Computed values

Crystal & Symmetry & Case & Method & Atomic volume [A^3/atom] \\
\hline
triclinic Hf$_3$Te$_5$ & P$\bar{1}$ & - & r²SCAN+rVV10 & 28.7 \\
orthorhombic HfZrRh$_2$Pd$_2$Ag$_2$ & Pmmm & 1 + 1 superlattice & SCAN & 15.9 \\
tetragonal NaLaCd$_2$O$_4$ & I4/mmm & - & r²SCAN & 14.0 \\
Zr2TiCo2Si3 & Cmc21 & +1% biaxial strain in the (001) plane & r²SCAN & 15.0 \\